Computed values

compound  space group  case  functional  remark  result
Ti2O(PO4)2  P-1, no. 2  -  DFT-r2SCAN  -  C11 112 GPa; C12 24.5 GPa; C13 28.6 GPa; C22 33.1 GPa; C23 25.1 GPa; C33 89.3 GPa
LaAsO4  I41/a  (101) surface, ending in La over O  DFT-r2SCAN  -  computed surface gap 4.71 eV
YZn3GaBi4  P1  -  r2SCAN+rVV10  -  net magnetic moment μ 0.00 μB per atom
Zr3Ti3CoSe2  P31m, no. 157  neutral Co on the Zr site (CoZr), 27-atom supercell, referenced to the pure elements  DFT-HSE06  doubtful: it includes the strain energy of another functional's geometry  E_f 2.90 eV
bismuth scandate  Pnma, no. 62  Bi-site vacancy (VBi), Wyckoff 4c, x = 0.11, y = 0.25, z = 0.19, in the chemical potential limit that most favors the defect  r2SCAN with HSE06 band edges  The perfect crystal gains by a distortion that a defect or a carrier set off in another calculation, so it is probably unstable at 0 K, and these numbers are for the undistorted form  defect formation energy of the +1 charge state for E_F at the valence band edge 4.18 eV; defect formation energy of the 0 charge state for E_F at the valence band edge 4.75 eV; defect formation energy of the -2 charge state for E_F at the valence band edge 5.92 eV; defect formation energy of the -3 charge state for E_F at the valence band edge 6.92 eV
RbF·2H2O  Pmc21  -  r2SCAN+rVV10  -  electron band mass 0.54 m0
Sm9Ga4  I4/m, no. 87  -  DFT-r2SCAN  -  density of electronic states at ε_F 0.73 per eV per atom
Zr9Pd11  I4/m, no. 87  -  DFT-r2SCAN  -  Fermi-level DOS projected onto Zr 4d orbitals (per eV per Zr atom) 1.07; Fermi-level DOS projected onto Pd 4d orbitals (per eV per Pd atom) 0.19